Calculated properties

Formula, Space group, Functional, Remark, Result
monoclinic Ta2WMo8, "C2/m, No. 12", r2SCAN, -, cell volume 352.8 Å³; number of atoms in the cell 22
rhombohedral Tl4Ce3MnS8, "R-3m, No. 166", r2SCAN+rVV10, -, conventional cell volume (hexagonal axes) 1263 Å³; number of atoms in the cell 48
monoclinic TaW2Mo, "P2/m, No. 10", EAM (force field), -, unit cell volume 65.11 Å³; number of atoms in the cell 4; volume per atom 16.28 Å³
orthorhombic Ga2AlNAs2, "Imm2, No. 44", PBE, -, cell volume 222.8 Å³; number of atoms in the cell 12
monoclinic BaRuIrB2, "C2/c, No. 15", r2SCAN, -, volume of the unit cell 320.8 Å³; number of atoms in the cell 20
ZrCu4Al8, I4/mmm, PBE, -, volume of the conventional unit cell (26 atoms) 386.4 Å³
rhombohedral ScLa2FeO6, "R-3, No. 148", CHGNet 0.3.0 (machine-learned potential), not the ground state, volume of the unit cell (hexagonal axes) 389.5 Å³; number of atoms in the cell 30; volume per atom 12.98 Å³
monoclinic C5FeO5, "C2/c, No. 15", HSE06+D3, -, volume of the unit cell 699.5 Å³; number of atoms in the cell 44; volume per atom 15.90 Å³